| formula | space group | functional | remark | result |
|---|---|---|---|---|
| tetragonal Cu2WS4 (copper tungsten sulfide) | I-42m, #121 | HSE06 | - | cell volume 347.2 Å³; number of atoms in the cell 14; volume per atom 24.80 Å³ |
| triclinic CdHg3Zn2Se6 | P1, #1 | r2SCAN | doubtful: two programs disagree under PBEsol | volume of the unit cell 323.2 Å³; number of atoms in the cell 12 |